When Ba$_{5}$Sr$_{4}$Ca$_{3}$ [P-1] is calculated with r²SCAN, the log moment slope with log volume is 0.26 and the hydrostatic bulk modulus is 10.8 GPa.